{"formula": "GaOsTh2", "sg": "Fm-3m", "xc": "r²SCAN", "unit cell volume [Å³]": 379.2, "number of formula units Z": 4}
{"formula": "Cu2CdSiSTe3", "sg": "Cm", "xc": "PET-OMat-S (machine-learned potential)", "unit cell volume (Z = 2) [Å³]": 417.7, "volume per atom [Å³]": 26.11}
{"formula": "ZnCs4Sb2", "sg": "R-3m", "xc": "r²SCAN", "unit cell volume (hexagonal axes) [Å³]": 1123, "number of formula units Z": 3}
{"formula": "Sn2SrSe4", "sg": "Fdd2", "xc": "LAK", "remark": "it relaxed far from the starting structure", "unit cell volume (Z = 32) [Å³]": 7401}
{"formula": "Sn2S3", "sg": "C2/m", "xc": "rVV10", "unit cell volume [Å³]": 506.5, "number of atoms in the cell": 20}
{"formula": "Ir2SrAs2", "sg": "I4/mmm", "xc": "r²SCAN", "unit cell volume [Å³]": 202.0, "number of atoms in the cell": 10}
{"formula": "Fr2SeS2", "sg": "Cmc21", "xc": "r²SCAN", "unit cell volume (Z = 4) [Å³]": 754.7}
{"formula": "cochromite (Cr2CoO4)", "xc": "SevenNet-0 (machine-learned potential)", "remark": "not the ground state", "unit cell volume (Z = 8) [Å³]": 609.5, "volume per atom [Å³]": 10.88}
{"formula": "PuRhAgO6", "sg": "C2/c", "xc": "r²SCAN", "unit cell volume (36 atoms) [Å³]": 463.7, "volume per atom [Å³]": 12.88}
{"formula": "AlKCs2Cl6", "sg": "Fm-3m", "xc": "HSE", "unit cell volume [Å³]": 1233, "number of atoms in the cell": 40, "volume per atom [Å³]": 30.82}
{"formula": "cubic Laves phase Os2La", "xc": "r²SCAN", "unit cell volume (24 atoms) [Å³]": 460.8, "volume per atom [Å³]": 19.20}
{"formula": "Ti2Mo3", "sg": "R-3m", "xc": "LDA", "unit cell volume (hexagonal axes, 15 atoms) [Å³]": 224.4, "volume per atom [Å³]": 14.96}
{"formula": "4H-Ge", "sg": "P63/mmc", "xc": "GFN1-xTB (tight binding)", "unit cell volume (8 atoms) [Å³]": 195.0}
{"formula": "Ga4As3P", "sg": "Pmm2", "xc": "CHGNet 0.3.0 (machine-learned potential)", "unit cell volume [Å³]": 182.8, "number of atoms in the cell": 8}
{"formula": "NbTiN2", "sg": "R-3m", "xc": "r²SCAN", "unit cell volume (hexagonal axes, 12 atoms) [Å³]": 121.2}
{"formula": "Al4CN2O", "sg": "I-42m", "xc": "GGA-PBEsol", "unit cell volume (Z = 2) [Å³]": 173.6}
{"formula": "wurtzite BP", "xc": "WC", "unit cell volume [Å³]": 46.25, "number of atoms in the cell": 4}
{"formula": "InSc", "sg": "Pm-3m", "xc": "GGA-PBE", "unit cell volume (2 atoms) [Å³]": 45.30}
{"formula": "Hf3S2Se2Te2", "sg": "C2", "xc": "rev-vdW-DF2", "unit cell volume [Å³]": 474.9, "number of formula units Z": 2}
{"formula": "antiperovskite SnLa3N", "xc": "r²SCAN+rVV10", "unit cell volume [Å³]": 132.0, "number of atoms in the cell": 5}
{"formula": "SnCdZn2O4", "sg": "Imm2", "xc": "GGA-PBEsol", "unit cell volume [Å³]": 254.6, "number of atoms in the cell": 16}
{"formula": "Nb3LuH8", "sg": "Pm-3m", "xc": "GGA-PBE", "unit cell volume [Å³]": 101.0, "number of atoms in the cell": 12, "volume per atom [Å³]": 8.420}
{"formula": "BaTe2O7", "sg": "P2/c", "xc": "r²SCAN", "unit cell volume (Z = 2) [Å³]": 288.2}
{"formula": "Li3VH6", "sg": "R-3", "xc": "r²SCAN", "unit cell volume (hexagonal axes) [Å³]": 545.4, "number of atoms in the cell": 60}
{"formula": "PdCa2H4", "sg": "I4/mmm", "xc": "MACE-MPA-0 (machine-learned potential)", "unit cell volume (Z = 2) [Å³]": 177.8, "volume per atom [Å³]": 12.70}
{"formula": "In4Al2PSb5", "sg": "P3m1", "xc": "r²SCAN", "unit cell volume [Å³]": 379.3, "number of atoms in the cell": 12, "volume per atom [Å³]": 31.61}
{"formula": "H4NBr", "sg": "P-43m", "xc": "PBE+D3", "unit cell volume (Z = 1) [Å³]": 62.69, "volume per atom [Å³]": 10.45}
{"formula": "TiCo2Pd", "sg": "P4/mmm", "xc": "r²SCAN", "unit cell volume (4 atoms) [Å³]": 51.40, "volume per atom [Å³]": 12.85}
{"formula": "Nb2Zr2Si3Ge", "sg": "Pm", "xc": "GGA-PBEsol", "unit cell volume [Å³]": 134.6, "number of formula units Z": 1, "volume per atom [Å³]": 16.83}
{"formula": "AgCuHf2Ge4", "sg": "P-4m2", "xc": "PET-OMAD-S (machine-learned potential)", "unit cell volume (8 atoms) [Å³]": 132.5}
{"formula": "AlLuO3", "sg": "R-3c", "xc": "r²SCAN", "unit cell volume (hexagonal axes) [Å³]": 296.1, "number of formula units Z": 6, "volume per atom [Å³]": 9.869}
{"formula": "Ni2Ti4C", "sg": "Fd-3m", "xc": "r²SCAN", "unit cell volume [Å³]": 1463, "number of atoms in the cell": 112}